| crystal | space group | system | theory | energy relative to the unstrained cell [meV/atom] | mean in-plane stress, positive in tension [GPa] |
|---|---|---|---|---|---|
| AlGa3AsSb3 | Pmm2 | +1.2% biaxial strain in the (100) plane | SevenNet-0 (machine-learned potential) | 1.960 | 0.918 |
| B2NP | Pmc21 | +1.2% biaxial strain in the (001) plane | r2SCAN | 4.602 | 7.279 |
| CrIr3 intermetallic | Pm-3m | -0.75% biaxial strain in the (110) plane | PET-OMat-S (machine-learned potential) | 3.421 | -5.317 |
| RuAl2 | I4/mmm | +1.5% biaxial strain in the (100) plane | PET-OMat-S (machine-learned potential) | 5.431 | 4.059 |